Calculated properties

Task: estimate the r2SCAN+rVV10 result for monoclinic Sc$_3$Te$_4$ (C2/m, monoclinic).
Answer: energy above hull 5 meV/atom, cohesive energy 4.69 eV/atom, states at Fermi level 0.33 per eV per atom, unenhanced Sommerfeld coefficient 5.46 mJ/(mol K²), density 5.37 g/cm³ and formation energy with spin-orbit coupling -1.440 eV/atom